1. WAl5 (space group P6322), Co(W), 12.5% Co-doped: LDA+SOC density of states within about 0.4 eV of the Fermi level 0.235 states/eV per atom
2. K3Tl2CaO6 (space group C2/m): DFT (r2SCAN) magnetic moment 0.1 μB per atom
3. Hf5Al3N (space group P63/mcm): DFT (r2SCAN) (remark: has imaginary modes) most imaginary phonon frequency -26 cm-1, highest phonon frequency 579 cm-1
4. SrTiSi2O7 (space group Cmcm), for T = 300 K: DFT (r2SCAN) lattice thermal conductivity 4.3 W/(m K), isotopically pure lattice thermal conductivity 4.3 W/(m K), lattice thermal conductivity in 100 nm grains 3.6 W/(m K), lattice thermal diffusivity 1.9 mm²/s, isochoric heat capacity 2.25 MJ/(m³ K), heat capacity weighted anharmonic linewidth percent of frequency 2.5
5. Zn3(BO3)2 (space group P-1), (001) surface, ending in O over ZnB: DFT (r2SCAN) surface energy 0.7 J/m²
6. La3Mg2Zn9 (space group Immm): DFT (r2SCAN) plasma frequency 2.77 eV, rms Fermi velocity 3.19 ×10⁵ m/s, resistivity times mean free path 24.1 ×10⁻¹⁶ Ω m², lowest plasma frequency 2.24 eV, highest plasma frequency 3.35 eV, resistivity times mean free path along best axis 17.0 ×10⁻¹⁶ Ω m²
7. ordered Ga0.6Al0.4As (space group Imm2): DFT (r2SCAN) lowest optical phonon at the zone centre (negative if imaginary) 68.91 cm⁻¹, mean lattice thermal conductivity at 300 K 33.59 W/(m K), mean lattice thermal conductivity at 300 K with a single isotope of each element 34.04 W/(m K)
8. SrAu2P4 (space group Fddd), hole transport: HSE06 with spin–orbit coupling Seebeck coefficient at 600 K (doping 1e+18 per cm³) 284 μV/K, Seebeck coefficient at 600 K (doping 1e+19 per cm³) 372 μV/K, Seebeck coefficient at 600 K (doping 1e+20 per cm³) 185 μV/K, Seebeck coefficient at 600 K (doping 1e+21 per cm³) 34 μV/K
9. wurtzite-stannite Cu2ZnSnS4, Al(Sn), optimal growth conditions for forming the defect: r2SCAN with HSE06 band edges formation energy with Fermi level at valence band top (charge 0) 0.81 eV, formation energy with Fermi level at valence band top (charge -1) 0.88 eV
10. FeSi-type RuSi: DFT (r2SCAN) band gap's slope at 300 K (by vibrations at a fixed lattice) -0.24 meV/K, band gap's zero point shift (by vibrations at a fixed lattice) -70 meV, band gap's shift at 300 K (by vibrations at a fixed lattice) -116 meV
11. ZrGe(110) grown on CdTe(110): r2SCAN+rVV10 shortest distance across 2.70 Å, interface dipole -0.561 eV
12. monoclinic WO2: r2SCAN+U electrons per atom (filled shells, W 5d) 3.6, band centre from the valence band top (filled shells, W 5d) -4.28 eV, electrons per atom (filled shells, O 2p) 4.9, band centre from the valence band top (filled shells, O 2p) -5.28 eV
13. In3Se (space group Imma): r2SCAN+rVV10 unscreened plasma energy of free electrons 4.82 eV, least unscreened plasma energy over polarisations 4.56 eV, lowest plasmon 12.59 eV, plasmonic quality −ε1/ε2 at 633 nm 0.15, sunlight absorbed by an opaque piece 37 %, daylight through a 10 nm film 21 %
14. Y2InNpO8 (space group Cmmm): DFT (r2SCAN) formation energy -3.0 eV per atom
15. HfSiO4 (space group I41/amd), B(Si)-V(O) associate: DFT (r2SCAN) (remark: B_Si–v_O(-4) has rearranged away from the named sites; some electrons of B_Si–v_O(-4) may be the host's own; B_Si–v_O(-4) may not be converged) transition level above valence band (-1/-4) 5.83 eV
16. WPd2Cu (space group R3m): DFT (r2SCAN) states at Fermi level with spin-orbit coupling 0.77 per eV per atom